Computed values

With r2SCAN with spin–orbit coupling, we obtain for W<sub>2</sub>CuLaO<sub>8</sub> (space group P-1, No. 2) (remark: The undoped crystal's own electrons and holes change the coefficient by 10 μV/K or more up to 10¹⁸ per cm³ at 900 K, and the second set's often at heavier doping and lower temperature too. Those values hang on the gap, and on giving electrons and holes the same relaxation time. r2SCAN usually makes a gap too narrow. HSE06 gives these bands a gap of 2.63 eV) a S (undoped, τ ∝ 1/DOS, 900 K) of -735 μV K⁻¹. With r2SCAN+rVV10, we obtain for Y<sub>4</sub>Te<sub>2</sub>SeS<sub>4</sub> (space group C2/m, No. 12) (temp. 600 K) a 50% quantile of the κ<sub>L</sub>-weighted phonon frequency distribution for a 100 nm grain size of 60 cm⁻¹ and a 90% quantile of the κ<sub>L</sub>-weighted phonon frequency distribution for a 100 nm grain size of 255 cm⁻¹.